Calculated properties

Q: What does r2SCAN give for Sc2Au3Zn5 (Cmc21)?
A: The energy of formation is -0.46 eV/atom.

Task: estimate the PET-OMAD-S (machine-learned potential) result for Sc2PdCu (P4/mmm).
Answer: energy of formation -0.59 eV/atom

Task: estimate the AM05 result for Sc₂TiRu₃Si₃ (Amm2, no. 38).
Answer: energy of formation -0.94 eV/atom

Task: estimate the r2SCAN result for Hg₂GeF₈ (C2/m, no. 12).
Answer: energy of formation -2.09 eV/atom